crystal  space group  case  functional  remark  result
rhombohedral AgHg$_6$F$_{12}$  R$\bar{3}$  -  DFT-r2SCAN  -  volume 15.9 Å3/atom
hexagonal BaCdPoO  P6$_3$mc  -  r²SCAN shifted to the HSE06 gap+SOC  -  n$_∞$ 2.63; electronic part of the relative permittivity (ε$_{el}$) 6.92; RI at 589 nm 2.69; static electronic birefringence 0.356; double refraction for 589 nm light 0.147; lowest photon energy with direct absorption coefficient α$_{dir}$ ≥ 1 μm⁻¹ 0.94 eV
tetragonal UIr$_2$Ge$_2$(103) surface  P4/nmm  -  DFT-r2SCAN  -  electron work function 4.25 eV
orthorhombic V$_4$WAl  Cmmm  -  DFT-r2SCAN  -  zz component of the W electric-field-gradient tensor in its principal axis system -15.4 ×10²¹ V/m²; EFG asymmetry (W) 0.42; zz component of the Al electric-field-gradient tensor in its principal axis system -0.32 ×10²¹ V/m²; EFG asymmetry (Al) 0.81; abs(C$_Q$) for Al 1.13 MHz; highest nuclear quadrupole resonance frequency of aluminum 0.307 MHz
KCu2TeCl8  P-1  -  r²SCAN+U+rVV10  -  net spin moment 0.00 μB/atom
Bi$_2$Pt$_2$O$_7$ pyrochlore  -  Vac$_{\mathrm{Bi}}$ center  DFT-HSE06  -  charge-state transition level (0/1-) referenced to the VBM 0.02 eV; charge-state transition level (0/1-) under the CBM 2.07 eV; charge-state transition level (1-/2-) referenced to the VBM 0.08 eV; charge-state transition level (1-/2-) under the CBM 2.01 eV; charge-state transition level (2-/3-) referenced to the VBM 0.19 eV; charge-state transition level (2-/3-) under the CBM 1.90 eV
hexagonal CaPt$_4$In$_6$  P$\bar{6}$m2  -  DFT-r2SCAN  -  nearest-neighbour Pt–In distance 2.71 Å; nearest-neighbour Ca–In distance 3.38 Å
monoclinic LaCu$_2$As$_2$O$_4$Se$_2$  C2/m  -  DFT-r2SCAN  -  Drude plasma frequency 1.72 eV; square root of the mean-square Fermi velocity 2.91 ×10⁵ m/s; interconnect figure of merit ρλ 49.1 ×10⁻¹⁶ Ω m²; minimum unscreened plasma frequency 0.09 eV; maximum plasma frequency 2.13 eV; product of resistivity and electron mean free path along the most favourable axis 32.7 ×10⁻¹⁶ Ω m²
ErNi4Au  F-43m  -  DFT-r2SCAN  -  imaginary part of the interband dielectric function at 3 eV 7.9; imaginary part of the interband dielectric function at 5 eV 6.3
cubic LiBr(110)/tetragonal Bi$_2$O$_2$Se(103) interface, fit 2  -  -  r²SCAN+rVV10 with HSE06 band edges  -  valence band offset (LiBr relative to Bi$_2$O$_2$Se) -1.06 eV; conduction band offset (LiBr relative to Bi$_2$O$_2$Se) 4.13 eV
triclinic KAgSn$_2$Br$_6$  P1  tin-119 Mössbauer spectra  r²SCAN+rVV10  -  average Mössbauer isomer shift (IS) referenced to CaSnO$_3$ or SnO$_2$ 3.77 mm/s
orthorhombic SrCaZnP$_2$  Cmc2$_1$  at 600 kelvin  DFT-r2SCAN  -  cubic-to-harmonic force ratio in percent at classical thermal displacements 25; 4ph percentage of the scattering rate of heat-carrying modes 10; coherence contribution to lattice thermal conductivity in percent 14
monoclinic Na$_3$SmTm$_2$O$_6$  C2/m  -  DFT-r2SCAN  -  m$_e$* (7° from [100]) 0.42 mₑ; effective electron mass in the b direction 0.43 mₑ; m$_e$* (7° from c*) 0.46 mₑ
trigonal Nb$_4$V$_3$Mn$_{11}$(01$\bar{1}$3) surface  P$\bar{3}$m1  -  DFT-PBEsol  -  surface energy γ 3.20 J/m²
B8P6SbAs  Amm2  -  DFT-HSE06  -  length of lattice vector a 6.559 Å; cell length b 6.558 Å; unit-cell edge length c 9.263 Å; ρ$_{calc}$ 3.909 g/cm3; mean nearest-neighbor separation 1.974 Å; shortest Sb–neighbor distance in the first coordination shell 2.180 Å
WPd5Au4  P4/mmm  -  DFT-r2SCAN  -  spectral width of the hyperbolic regime 0.00 eV; avg. Im ε$_{inter}$ for λ from 800 to 2500 nm 48
hexagonal Co$_7$Rh  P$\bar{6}$m2  -  DFT-r2SCAN  -  Co 3d partial density of states at the Fermi level per eV per Co atom 0.68; Rh 4d partial density of states at the Fermi level per eV per Rh atom 0.47
TiHfN2  R-3m  -  DFT-PBEsol  -  (ρλ)_ab 6.826 10⁻¹⁶ Ω m²; bulk resistivity × MFP, c direction 7.838 10⁻¹⁶ Ω m²
Li5CrF8  Cmmm  -  r²SCAN+U shifted to the HSE06 gap  -  n$_∞$ 1.43; electronic part of the relative permittivity (ε$_{el}$) 2.04; RI at 589 nm 1.44; static electronic birefringence 0.020; double refraction for 589 nm light 0.020; V$_d$ 86
monoclinic SnCl$_2$·2H$_2$O  P2$_1$/c  -  r²SCAN+rVV10 shifted to the HSE06 gap  -  RI (589 nm, ⊥ bc plane) 1.82; refractive index along the b axis at 589 nm 1.95; index of refraction along c at a wavelength of 589 nm 1.97
orthorhombic Au$_4$Sn$_5$Bi  Immm  -  DFT-r2SCAN  -  number of 5d electrons per gold atom in filled states 9.6; Au 5d-band center vs. E$_F$ (occupied states) -5.10 eV; number of 5s electrons per tin atom in filled states 1.7; Sn 5s-band center vs. E$_F$ (occupied states) -6.96 eV; number of 5p electrons per tin atom in filled states 2.5; Sn 5p-band center vs. E$_F$ (occupied states) -3.27 eV
triclinic Sb$_3$AsS$_4$Br$_3$Cl  P1  -  DFT-r2SCAN  -  volume 28.6 Å3/atom
orthorhombic CaCo$_6$Ga$_6$  Immm  -  DFT-r2SCAN  -  zz component of the Ca electric-field-gradient tensor in its principal axis system -1.03 ×10²¹ V/m²; EFG asymmetry (Ca) 0.07; abs(C$_Q$) for Ca 1.02 MHz; highest nuclear quadrupole resonance frequency of calcium 0.218 MHz
tetragonal TiPd$_2$  I4/mmm  under 20 GPa pressure  PBEsol+DMFT  -  maximum dynamically screened moment of a d shell in the paramagnetic state 0.094 μ_B; instantaneous d-shell moment (maximum over sites) 1.592 μ_B; m*/m$_{band}$ 1.098
orthorhombic BaAu$_2$SnS$_4$  I222  free carriers (electrons)  r²SCAN+SOC  The undoped crystal's own electrons and holes change the coefficient by 10 μV/K or more up to 10¹⁸ per cm³ at 900 K, and the second set's often at heavier doping and lower temperature too. Those values hang on the gap, and on giving electrons and holes the same relaxation time. r2SCAN usually makes a gap too narrow. HSE06 gives these bands a gap of 1.46 eV  S at carrier concentration 1e+18 cm⁻³ and T = 600 K -474 uV/K; S at carrier concentration 1e+19 cm⁻³ and T = 600 K -279 uV/K; S at carrier concentration 1e+20 cm⁻³ and T = 600 K -115 uV/K; S at carrier concentration 1e+21 cm⁻³ and T = 600 K -62 uV/K
monoclinic Sn$_4$Te$_4$SeS  P2/m  -  DFT-r2SCAN  -  D(E) averaged from about 0.4 eV below to about 0.4 eV above E$_F$ 0.420 states/eV per atom
tetragonal CdIn$_2$Se$_4$  I$\bar{4}$2m  -  r²SCAN+rVV10 and r²SCAN  -  frequency ω of the strongest infrared-active mode 195 cm-1; intensity of the strongest IR band 421 km/mol; sum of IR intensities 1168 km/mol; highest infrared-active longitudinal optical mode frequency 237 cm-1
monoclinic C$_7$H$_4$AgNO$_5$  P2$_1$/c  -  DFT-HSE06  -  calculated energy band gap 2.87 eV
Sr4YSc7O16  Pm  at 2 GPa  r²SCAN+D3(BJ)-ATM  -  one-third of the trace of the high-frequency dielectric tensor 4.154; orientationally averaged refractive index in the long-wavelength limit 2.038
BaCaZnSb2  Cmc21  -  r²SCAN+rVV10  -  average on-site force constant of Ba 55 N/m; average on-site force constant of Ca 74 N/m; average on-site force constant of Zn 59 N/m; average on-site force constant of Sb 90 N/m
FePt2O6  P-31m  -  DFT-r2SCAN  may be too low, without LO-TO splitting  maximum phonon frequency 654 cm-1
tetragonal Cu$_2$MgO$_4$  I4$_1$/a  Sc$_{\mathrm{Mg}}$ center  r²SCAN with HSE06 band edges  further charges may be stable  charge-state transition level (1+/0) referenced to the VBM 2.00 eV; charge-state transition level (1+/0) under the CBM 0.12 eV